Simulation summary

C5H2S4 (P212121) by r2SCAN+rVV10 => conduction-band effective mass along b 0.61 mₑ, electron effective mass along [100] 2.9 mₑ, conduction-band effective mass along c 9.7 mₑ
orthorhombic PrC₆N₉ (Cmcm) by r²SCAN (remark: 4f levels left out) => E_above_hull 277 meV atom⁻¹, ρ_calc 2.38 g/cm3
monoclinic Rb₂PbPuS₄ (P2/m) by r2SCAN+rVV10 => E_above_hull 0.0 meV atom⁻¹, E_coh per atom 4.05 eV/atom, ρ_calc 5.43 g/cm3, formation energy with SOC -1.430 eV/atom
tetragonal WPd₆Ga (P4/mmm) by r²SCAN => Curie point 99 K, magnetic transition temperature (MFA) 147 K, paramagnetic Curie–Weiss temperature 147 K, magnon bandwidth 214 meV
tellurantimony (Sb₂Te₃), electrons as charge carriers by HSE06 + spin-orbit coupling => peak relaxation-time-normalized power factor at 600 K with S at least 100 μV K⁻¹ in absolute value 12 ×10¹⁰ W/(m K² s)
rhombohedral Mg₃Zn₂S₃Se₂ (R3m), 3 GPa by r²SCAN => lowest zone-centre optic mode frequency (negative when imaginary) 32.87 cm-1, direction-averaged optical dielectric constant 4.693, orientationally averaged refractive index in the long-wavelength limit 2.166, double refraction (n_e − n_o) -0.063
cubic MnNi₂Zn (Fm3̄m) by r²SCAN => volume-normalized absorption cross section of a small nanosphere in water (400–700 nm) 20 μm²/μm³, volume-normalized absorption cross section of a small nanosphere in water (700–1350 nm) 6.7 μm²/μm³
cubic Cs₂HgGeCl₆ (Fm3̄m) by PET-MAD-S 1.6 (machine-learned potential) => lowest zone-centre optic mode frequency (negative when imaginary) 36.73 cm-1
orthorhombic MnCu (Pmmm), SL with (m, n) = (1, 1) by PBEsol => ρ_calc 8.697 g/cm3, mean nearest-neighbor separation 2.244 Å, lattice constant a 2.387 Å, lattice parameter b 4.228 Å, c lattice constant 6.725 Å, mean bond length at the Mn site for 11-fold coordination 2.535 Å
hexagonal CaYPd₄In₂ (P6̄m2), (101̄1) surface plane, top layer a half-occupied layer of In, then Ca by r²SCAN => vacuum work function 3.15 eV
LiSb3O8 (P21/c), neutral Li vacancy, 48-atom cell by r²SCAN => average outward movement of the atoms coordinating the defect site 0.035 Å, maximum change in position of a host atom 0.045 Å
rhombohedral Sn₇Pb₂Si₅ (R3m) by LDA (remark: doubtful: it includes the strain energy of another functional's geometry) => formation energy per atom 0.23 eV/atom